DFT results

| Crystal | Space group | Theory | Result |
|---|---|---|---|
| NiCoV6 | Pm-3 | optB88-vdW | cell volume (8 atoms) 100.9 Å³ |
| MgZn7O8 | P3m1 | r2SCAN+rVV10 | cell volume 187.2 Å³; number of atoms in the cell 16 |
| GeC3Si12 | I-4m2 | PET-MAD-S 1.6 (machine-learned potential) | cell volume (Z = 2) 514.9 Å³ |
| V2C | Pnma | PBEsol | cell volume (12 atoms) 128.0 Å³ |
| Au2NiPd3 | P4/mmm | r2SCAN | cell volume 90.97 Å³; number of atoms in the cell 6 |
| hexagonal LiO | - | PBEsol | cell volume 63.93 Å³; number of atoms in the cell 8; volume per atom 7.992 Å³ |
| WPbK2F12 | Cmmm | PBE | cell volume (32 atoms) 646.0 Å³; volume per atom 20.19 Å³ |
| RhIrCa2N2 | Pmmm | TM | cell volume 95.10 Å³; number of formula units Z 1 |
| Ir4BaGe6 | I-42m | PBEsol | cell volume (Z = 2) 403.3 Å³ |
| NbZrC2 | R-3m | PBEsol | cell volume (hexagonal axes) 141.0 Å³; number of atoms in the cell 12 |
| Fe2Co3PtNi2 | Pmm2 | r2SCAN | cell volume 93.46 Å³; number of formula units Z 1 |
| Cs3BO3 | P63/m | r2SCAN | cell volume 415.6 Å³; number of atoms in the cell 14 |
| GaCo2Se4 | Fd-3m | r2SCAN | cell volume (Z = 8) 1062 Å³ |
| SrNbO3 | Imma | PBEsol | cell volume 258.6 Å³; number of formula units Z 4 |
| AlAu | P4/nmm | SG4 | cell volume (4 atoms) 65.45 Å³ |
| Ga2Ir2Ba | Fddd | r2SCAN | cell volume 863.6 Å³; number of formula units Z 8 |
| AgPt4Sr | F-43m | HSE06 | cell volume (Z = 4) 443.1 Å³ |
| BeK2O2 | P21/c | r2SCAN | cell volume (20 atoms) 317.6 Å³ |
| PtIn2SnO6 | R3 | LDA | cell volume (hexagonal axes, Z = 3) 383.1 Å³ |
| CoOBr2 | Immm | r2SCAN+U+rVV10 | cell volume 162.7 Å³; number of formula units Z 2 |
| C7H16F3NO3S | P-1 | PET-OMAD-S+D3(BJ) (machine-learned potential) | cell volume 585.5 Å³; number of atoms in the cell 62 |
| CSi9 | R3m | WC | cell volume (hexagonal axes) 550.3 Å³; number of atoms in the cell 30 |
| rock-salt LiF | - | LDA | cell volume (Z = 4) 59.85 Å³ |
| hexagonal LaBr3 | - | PBE+D3 | cell volume (8 atoms) 245.0 Å³ |
| OsSr2O6 | P21/c | r2SCAN | cell volume (Z = 2) 274.3 Å³ |
| ZrTe3 | P21/m | r2SCAN+D3(BJ) | cell volume (Z = 2) 236.6 Å³ |
| AgNO3 | R-3c | PBEsol | cell volume (hexagonal axes, 30 atoms) 381.2 Å³ |
| KCs3H4 | Pm-3m | rev-vdW-DF2 | cell volume 237.6 Å³; number of formula units Z 1; volume per atom 29.70 Å³ |
| CoPtGeSi | Pmc21 | MACE-MPA-0 (machine-learned potential) | cell volume 113.4 Å³; number of formula units Z 2; volume per atom 14.18 Å³ |
| PtSn2NbTe8 | P2/m | r2SCAN+D3(BJ) | cell volume 358.3 Å³; number of atoms in the cell 12; volume per atom 29.86 Å³ |
| LaAgOTe | P3m1 | PBEsol | cell volume 100.4 Å³; number of formula units Z 1; volume per atom 25.09 Å³ |
| B2AsSb | R3m | PET-MAD-S 1.6 (machine-learned potential) | cell volume (hexagonal axes) 381.4 Å³; number of atoms in the cell 24 |